First-principles data

Formula	Space group	Method	Calculated full band gap of the gapped spin channel [eV]
PuTa4O11	P6322, no. 182	r2SCAN+U	4.32